crystal & symmetry & case & method & remark & result \\
\hline
cubic spinel Ga$_2$ZnO$_4$ & - & Mg replacing Ga & r2SCAN with HSE06 band edges & further charges may be stable & zero phonon line (electron capture at charge 0) 3.45 eV; relaxation energy (electron capture at charge 0) 1.03 eV; mean phonon energy (electron capture at charge 0) 55 meV; lower bound on the Huang Rhys factor (electron capture at charge 0) 18.5; classical barrier to nonradiative capture (electron capture at charge 0) 1.43 eV; emission peak if radiative (electron capture at charge 0) 2.42 eV \\
arsenopyrite-type RuSbTe & - & O replacing Te & r2SCAN with HSE06 band edges & further charges may be stable & zero phonon line (electron capture at charge +1) 0.64 eV; relaxation energy (electron capture at charge +1) 0.20 eV; mean phonon energy (electron capture at charge +1) 42 meV; lower bound on the Huang Rhys factor (electron capture at charge +1) 4.8; classical barrier to nonradiative capture (electron capture at charge +1) 0.24 eV; emission peak if radiative (electron capture at charge +1) 0.44 eV \\
wakefieldite (VYO$_4$) & - & F replacing O & r2SCAN with HSE06 band edges & further charges may be stable & zero phonon line (hole capture at charge 0) 3.46 eV; relaxation energy (hole capture at charge 0) 1.08 eV; mean phonon energy (hole capture at charge 0) 83 meV; lower bound on the Huang Rhys factor (hole capture at charge 0) 13.1; classical barrier to nonradiative capture (hole capture at charge 0) 1.30 eV; emission peak if radiative (hole capture at charge 0) 2.37 eV \\
monoclinic CaMgAsO$_4$F & C2/c, no. 15 & Cl replacing O, site 8f at 0.18 0.44 0.92 & r2SCAN with HSE06 band edges & - & zero phonon line (hole capture at charge -1) 3.86 eV; relaxation energy (hole capture at charge -1) 1.50 eV; mean phonon energy (hole capture at charge -1) 61 meV; lower bound on the Huang Rhys factor (hole capture at charge -1) 24.7; classical barrier to nonradiative capture (hole capture at charge -1) 0.93 eV; emission peak if radiative (hole capture at charge -1) 2.36 eV \\
orthorhombic MgSeO$_4$ & Cmcm, no. 63 & Mg self-interstitial & r2SCAN with HSE06 band edges & further charges may be stable & zero phonon line (hole capture at charge +1) 3.19 eV; relaxation energy (hole capture at charge +1) 2.35 eV; mean phonon energy (hole capture at charge +1) 51 meV; lower bound on the Huang Rhys factor (hole capture at charge +1) 46.4; classical barrier to nonradiative capture (hole capture at charge +1) 0.08 eV \\
Ca3Al2P4 & C2/c & P on Al's site & r2SCAN with HSE06 band edges & further charges may be stable & zero phonon line (electron capture at charge +2) 1.14 eV; relaxation energy (electron capture at charge +2) 0.45 eV; mean phonon energy (electron capture at charge +2) 29 meV; lower bound on the Huang Rhys factor (electron capture at charge +2) 15.2; classical barrier to nonradiative capture (electron capture at charge +2) 0.27 eV; emission peak if radiative (electron capture at charge +2) 0.69 eV \\
InAlTe3 & Cc & Si on Al's site & r2SCAN+rVV10 with HSE06 band edges & - & zero phonon line (hole capture at charge 0) 1.16 eV; relaxation energy (hole capture at charge 0) 0.41 eV; mean phonon energy (hole capture at charge 0) 15 meV; lower bound on the Huang Rhys factor (hole capture at charge 0) 28.1; classical barrier to nonradiative capture (hole capture at charge 0) 0.34 eV; emission peak if radiative (hole capture at charge 0) 0.75 eV \\
rhombohedral Al$_3$O$_3$N & R-3m, no. 166 & Cr replacing Al, site 9d at 0.5 0 0.5 & r2SCAN with HSE06 band edges & further charges may be stable & zero phonon line (electron capture at charge +1) 4.27 eV; relaxation energy (electron capture at charge +1) 0.88 eV; mean phonon energy (electron capture at charge +1) 92 meV; lower bound on the Huang Rhys factor (electron capture at charge +1) 9.6; classical barrier to nonradiative capture (electron capture at charge +1) 3.24 eV; emission peak if radiative (electron capture at charge +1) 3.39 eV \\
rhombohedral SmOF & - & N replacing O & r2SCAN with HSE06 band edges & further charges may be stable & zero phonon line (electron capture at charge 0) 3.92 eV; relaxation energy (electron capture at charge 0) 1.14 eV; mean phonon energy (electron capture at charge 0) 45 meV; lower bound on the Huang Rhys factor (electron capture at charge 0) 25.6; classical barrier to nonradiative capture (electron capture at charge 0) 1.69 eV; emission peak if radiative (electron capture at charge 0) 2.78 eV \\
Cd2TeSe & P-4m2 & Se on Cd's site & r2SCAN+rVV10 with HSE06 band edges & further charges may be stable & zero phonon line (electron capture at charge +1) 1.19 eV; relaxation energy (electron capture at charge +1) 0.50 eV; mean phonon energy (electron capture at charge +1) 15 meV; lower bound on the Huang Rhys factor (electron capture at charge +1) 32.9; classical barrier to nonradiative capture (electron capture at charge +1) 0.24 eV; emission peak if radiative (electron capture at charge +1) 0.69 eV \\
α-AlLi$_5$O$_4$ & - & O vacancy, site 8c at 0.23 0.24 0.75 & r2SCAN with HSE06 band edges & further charges may be stable & zero phonon line (hole capture at charge 0) 3.68 eV; relaxation energy (hole capture at charge 0) 1.17 eV; mean phonon energy (hole capture at charge 0) 74 meV; lower bound on the Huang Rhys factor (hole capture at charge 0) 15.8; classical barrier to nonradiative capture (hole capture at charge 0) 1.34 eV; emission peak if radiative (hole capture at charge 0) 2.51 eV \\
orthorhombic Ti$_3$GeO$_8$ & C222, no. 21 & Cl replacing O, site 8l at 0.25 0.46 0.75 & r2SCAN with HSE06 band edges & further charges may be stable & zero phonon line (hole capture at charge 0) 3.67 eV; relaxation energy (hole capture at charge 0) 0.66 eV; mean phonon energy (hole capture at charge 0) 86 meV; lower bound on the Huang Rhys factor (hole capture at charge 0) 7.6; classical barrier to nonradiative capture (hole capture at charge 0) 3.46 eV; emission peak if radiative (hole capture at charge 0) 3.01 eV \\
trigonal La$_2$O$_2$Se & P-3m1, no. 164 & O vacancy & r2SCAN with HSE06 band edges & further charges may be stable & zero phonon line (electron capture at charge +2) 1.76 eV; relaxation energy (electron capture at charge +2) 0.60 eV; mean phonon energy (electron capture at charge +2) 30 meV; lower bound on the Huang Rhys factor (electron capture at charge +2) 19.7; classical barrier to nonradiative capture (electron capture at charge +2) 0.56 eV; emission peak if radiative (electron capture at charge +2) 1.16 eV \\
orthorhombic BiMgSr$_2$Sb & Cmc2$_1$, no. 36 & Sb vacancy & r2SCAN+rVV10 with HSE06 band edges & - & zero phonon line (electron capture at charge +2) 0.86 eV; relaxation energy (electron capture at charge +2) 0.26 eV; mean phonon energy (electron capture at charge +2) 16 meV; lower bound on the Huang Rhys factor (electron capture at charge +2) 16.3; classical barrier to nonradiative capture (electron capture at charge +2) 0.34 eV; emission peak if radiative (electron capture at charge +2) 0.60 eV \\
orthorhombic TiCaO$_3$ & - & antisite Ti on the Ca sublattice & r2SCAN with HSE06 band edges & further charges may be stable; By its imaginary polar vibration the perfect crystal would distort at 0 K, and these numbers are for the undistorted form & zero phonon line (hole capture at charge +1) 3.39 eV; relaxation energy (hole capture at charge +1) 0.95 eV; mean phonon energy (hole capture at charge +1) 73 meV; classical barrier to nonradiative capture (hole capture at charge +1) 1.58 eV; emission peak if radiative (hole capture at charge +1) 2.45 eV; emission width at 300 K (hole capture at charge +1) 0.66 eV \\
tetragonal ordered Mg$_{0.75}$Cd$_{0.25}$Te & P-4m2, no. 115 & Co replacing Mg, site 2f at 0.5 0.5 0.25 & r2SCAN+rVV10 with HSE06 band edges & - & zero phonon line (hole capture at charge -1) 2.07 eV; relaxation energy (hole capture at charge -1) 0.19 eV; mean phonon energy (hole capture at charge -1) 22 meV; lower bound on the Huang Rhys factor (hole capture at charge -1) 8.7; classical barrier to nonradiative capture (hole capture at charge -1) 4.64 eV; emission peak if radiative (hole capture at charge -1) 1.88 eV \\
tetragonal ZnSr$_2$N$_2$ & I4/mmm, no. 139 & Al replacing Zn & r2SCAN with HSE06 band edges & - & zero phonon line (hole capture at charge 0) 1.05 eV; mean phonon energy (hole capture at charge 0) 45 meV; classical barrier to nonradiative capture (hole capture at charge 0) 0.08 eV \\
trigonal ZnMg$_2$P$_2$ & P3m1, no. 156 & P vacancy, site 1a at 0 0 0.61 & r2SCAN with HSE06 band edges & further charges may be stable & zero phonon line (hole capture at charge 0) 1.22 eV; relaxation energy (hole capture at charge 0) 0.34 eV; mean phonon energy (hole capture at charge 0) 27 meV; classical barrier to nonradiative capture (hole capture at charge 0) 0.57 eV; emission peak if radiative (hole capture at charge 0) 0.88 eV; emission width at 300 K (hole capture at charge 0) 0.33 eV \\
wurtzite BeO & P63mc & O vacancy & DD-RSH-CAM & further charges may be stable & zero phonon line (electron capture at charge +1) 5.99 eV; relaxation energy (electron capture at charge +1) 1.85 eV; mean phonon energy (electron capture at charge +1) 92 meV; lower bound on the Huang Rhys factor (electron capture at charge +1) 20.1; classical barrier to nonradiative capture (electron capture at charge +1) 2.31 eV; emission peak if radiative (electron capture at charge +1) 4.14 eV \\
orthorhombic V$_2$O$_5$ & Pmmn, no. 59 & interstitial H & HSE & - & zero phonon line (hole capture at charge 0) 2.39 eV; relaxation energy (hole capture at charge 0) 0.89 eV; mean phonon energy (hole capture at charge 0) 88 meV; lower bound on the Huang Rhys factor (hole capture at charge 0) 10.1; classical barrier to nonradiative capture (hole capture at charge 0) 0.63 eV; emission peak if radiative (hole capture at charge 0) 1.50 eV \\
orthorhombic VBa$_2$N$_3$ & Cmce, no. 64 & Si replacing N, site 8f at 0 0.1 0.37 & r2SCAN with HSE06 band edges & - & zero phonon line (hole capture at charge -1) 1.53 eV; relaxation energy (hole capture at charge -1) 0.33 eV; mean phonon energy (hole capture at charge -1) 57 meV; lower bound on the Huang Rhys factor (hole capture at charge -1) 5.8; emission peak if radiative (hole capture at charge -1) 1.20 eV \\
orthorhombic TaCuRb$_2$Se$_4$ & Fddd, no. 70 & Ta vacancy & r2SCAN+rVV10 with HSE06 band edges & further charges may be stable & zero phonon line (hole capture at charge -1) 1.61 eV; relaxation energy (hole capture at charge -1) 0.27 eV; mean phonon energy (hole capture at charge -1) 19 meV; lower bound on the Huang Rhys factor (hole capture at charge -1) 14.2; classical barrier to nonradiative capture (hole capture at charge -1) 1.65 eV; emission peak if radiative (hole capture at charge -1) 1.34 eV \\
tetragonal B$_2$CS & I-42d, no. 122 & S vacancy & r2SCAN with HSE06 band edges & further charges may be stable & zero phonon line (electron capture at charge +1) 1.34 eV; relaxation energy (electron capture at charge +1) 0.22 eV; mean phonon energy (electron capture at charge +1) 74 meV; lower bound on the Huang Rhys factor (electron capture at charge +1) 3.0; classical barrier to nonradiative capture (electron capture at charge +1) 1.40 eV; emission peak if radiative (electron capture at charge +1) 1.11 eV \\
monoclinic Al$_3$YN$_4$ & Cm, no. 8 & Mn replacing Y & r2SCAN with HSE06 band edges & Its formation energy is below zero at every Fermi level, so either the crystal takes up this defect in bulk, or a competing phase that would limit it isn't listed & zero phonon line (electron capture at charge +1) 1.93 eV; relaxation energy (electron capture at charge +1) 0.87 eV; mean phonon energy (electron capture at charge +1) 75 meV; lower bound on the Huang Rhys factor (electron capture at charge +1) 11.6; classical barrier to nonradiative capture (electron capture at charge +1) 0.32 eV; emission peak if radiative (electron capture at charge +1) 1.05 eV \\
BaGaF5 & P212121 & F vacancy, site 4a at 0.12 0.65 0.17 & r2SCAN with HSE06 band edges & further charges may be stable & zero phonon line (hole capture at charge -1) 6.44 eV; relaxation energy (hole capture at charge -1) 2.38 eV; mean phonon energy (hole capture at charge -1) 41 meV; lower bound on the Huang Rhys factor (hole capture at charge -1) 58.5; classical barrier to nonradiative capture (hole capture at charge -1) 1.73 eV; emission peak if radiative (hole capture at charge -1) 4.06 eV \\
orthorhombic SiO$_2$ & C222$_1$, no. 20 & F replacing O, site 8c at 0.16 0.22 0.95 & r2SCAN with HSE06 band edges & - & zero phonon line (hole capture at charge 0) 4.77 eV; relaxation energy (hole capture at charge 0) 2.92 eV; mean phonon energy (hole capture at charge 0) 55 meV; lower bound on the Huang Rhys factor (hole capture at charge 0) 52.8; classical barrier to nonradiative capture (hole capture at charge 0) 0.29 eV; emission peak if radiative (hole capture at charge 0) 1.86 eV \\
trigonal Al$_2$Mg$_2$S$_5$ & P-3m1, no. 164 & antisite Mg on the Al sublattice & r2SCAN+rVV10 with HSE06 band edges & further charges may be stable & zero phonon line (electron capture at charge 0) 2.19 eV; relaxation energy (electron capture at charge 0) 0.61 eV; mean phonon energy (electron capture at charge 0) 40 meV; lower bound on the Huang Rhys factor (electron capture at charge 0) 15.3; classical barrier to nonradiative capture (electron capture at charge 0) 1.03 eV; emission peak if radiative (electron capture at charge 0) 1.58 eV \\
tetragonal LaPS$_4$ & I4$_1$/acd, no. 142 & Eu replacing La, site 8b at 0 0.25 0.12 & r2SCAN+rVV10 with HSE06 band edges & - & zero phonon line (hole capture at charge -1) 1.77 eV; relaxation energy (hole capture at charge -1) 0.25 eV; mean phonon energy (hole capture at charge -1) 37 meV; lower bound on the Huang Rhys factor (hole capture at charge -1) 6.7; classical barrier to nonradiative capture (hole capture at charge -1) 2.32 eV; emission peak if radiative (hole capture at charge -1) 1.52 eV \\
KPO3 & P21/c & N on O's site, site 4e at 0.16 0.04 0.14 & r2SCAN with HSE06 band edges & - & zero phonon line (electron capture at charge 0) 4.20 eV; relaxation energy (electron capture at charge 0) 1.32 eV; mean phonon energy (electron capture at charge 0) 83 meV; lower bound on the Huang Rhys factor (electron capture at charge 0) 16.0; classical barrier to nonradiative capture (electron capture at charge 0) 1.57 eV; emission peak if radiative (electron capture at charge 0) 2.88 eV \\
beta-In$_2$S$_3$ & - & P replacing S, site 16h at 0 0.02 0.41 & r2SCAN with HSE06 band edges & - & zero phonon line (electron capture at charge 0) 1.23 eV; relaxation energy (electron capture at charge 0) 0.34 eV; mean phonon energy (electron capture at charge 0) 27 meV; lower bound on the Huang Rhys factor (electron capture at charge 0) 12.4; classical barrier to nonradiative capture (electron capture at charge 0) 0.59 eV; emission peak if radiative (electron capture at charge 0) 0.89 eV \\
cubic In$_2$O$_3$ & - & Al replacing In, site 8a at 0 0 0 & r2SCAN with HSE06 band edges & - & zero phonon line (electron capture at charge +1) 2.05 eV; relaxation energy (electron capture at charge +1) 0.80 eV; mean phonon energy (electron capture at charge +1) 51 meV; lower bound on the Huang Rhys factor (electron capture at charge +1) 15.6; classical barrier to nonradiative capture (electron capture at charge +1) 0.48 eV; emission peak if radiative (electron capture at charge +1) 1.25 eV \\
cubic ordered GaSb$_{0.75}$As$_{0.25}$ & P-43m, no. 215 & antisite Sb on the Ga sublattice & r2SCAN+rVV10 with HSE06 band edges & further charges may be stable & zero phonon line (electron capture at charge +2) 0.30 eV; relaxation energy (electron capture at charge +2) 0.16 eV; mean phonon energy (electron capture at charge +2) 17 meV; lower bound on the Huang Rhys factor (electron capture at charge +2) 9.2; classical barrier to nonradiative capture (electron capture at charge +2) 0.03 eV \\